Calculated properties

Within HSE06+D3(BJ), Ag2Br3Cl [Pm, no. 6] is found to have a unit cell volume of 154.4 Å³, a number of formula units Z of 1 and a volume per atom of 25.73 Å³. Bi2SO5 [C2] was studied in r²SCAN+rVV10, where its unit cell volume equals 909.4 Å³ and its number of atoms in the cell equals 64. MgPb2SnTe4 [P2/m, no. 10] was studied in PBEsol, where its unit cell volume (Z = 1) equals 247.7 Å³ and its volume per atom equals 30.96 Å³. Within PBEsol, Ce2Cl5O2 [Cmmm, no. 65] is found to have a unit cell volume of 469.9 Å³ and a number of formula units Z of 2. CaFeMgTe3 [Pmc21, no. 26] was studied in r2SCAN, where its unit cell volume (Z = 4) equals 755.0 Å³. Cd2MoZn4 [I4/mmm, no. 139] was studied in PBEsol, where its unit cell volume (Z = 2) equals 243.4 Å³. Within r2SCAN, In4Mg3Na [P4/mmm, no. 123] is found to have a unit cell volume of 188.2 Å³, a number of atoms in the cell of 8 and a volume per atom of 23.53 Å³. cubic BaZrO3 [Pm-3m] was studied in CHGNet 0.3.0 (machine-learned potential), where its unit cell volume (Z = 1) equals 77.01 Å³. Ca3Cl6Hg3O6Pb2Sn [Cm, no. 8] was studied in MACE-MPA-0 (machine-learned potential), where its unit cell volume equals 903.5 Å³ and its number of atoms in the cell equals 42. Within r2SCAN, B6Ho2Ni3 [Cmmm, no. 65] is found to have a unit cell volume of 227.5 Å³ and a number of formula units Z of 2. Within Stillinger-Weber (force field), HgS [P63mc] is found to have a unit cell volume of 201.0 Å³, a number of formula units Z of 4 and a volume per atom of 25.13 Å³. CGe5Si6 [C2, no. 5] was studied in HSE06, where its unit cell volume equals 455.3 Å³ and its number of atoms in the cell equals 24. Within PET-OMat-S (machine-learned potential), Hf5N6Y [C2/m, no. 12] is found to have a unit cell volume (24 atoms) of 289.2 Å³. Within r²SCAN+rVV10, germanium(IV) sulfide [I-4, no. 82] is found to have a unit cell volume of 992.4 Å³, a number of atoms in the cell of 30 and a volume per atom of 33.08 Å³. Mn2Se4Ti [P-1, no. 2] was studied in PBEsol, where its unit cell volume equals 128.6 Å³, its number of atoms in the cell equals 7 and its volume per atom equals 18.37 Å³. Within MACE-MPA-0 (machine-learned potential), Y2AlSi2 [Immm] is found to have a unit cell volume of 203.9 Å³ and a number of atoms in the cell of 10. Sr2CuAsO6 [Fm-3m] was studied in SevenNet-0 (machine-learned potential), where its unit cell volume (Z = 4) equals 471.0 Å³ and its volume per atom equals 11.78 Å³. DyGaNi2 [Pmma, no. 51] was studied in r2SCAN, where its unit cell volume equals 126.9 Å³ and its number of atoms in the cell equals 8. Within r²SCAN+rVV10, Br2Cl4Li2Re [P-1, no. 2] (remark: not the ground state) is found to have a unit cell volume of 205.1 Å³ and a number of atoms in the cell of 9. Within MACE-MPA-0 (machine-learned potential), In4Ni3 [C2/m, no. 12] is found to have a unit cell volume of 259.5 Å³, a number of atoms in the cell of 14 and a volume per atom of 18.53 Å³. Within r2SCAN, Ni5Ir [C2/m] is found to have a unit cell volume of 135.5 Å³ and a number of atoms in the cell of 12. Within r2SCAN, Cl5Cs2MoO [I4mm, no. 107] is found to have a unit cell volume (18 atoms) of 545.5 Å³. GeSe2Sr2Te2 [P21/m, no. 11] was studied in r²SCAN+rVV10, where its unit cell volume (14 atoms) equals 429.8 Å³ and its volume per atom equals 30.70 Å³. Within r²SCAN+SOC, CRu2YZn2 [P4/mmm, no. 123] is found to have a unit cell volume of 89.73 Å³ and a number of formula units Z of 1.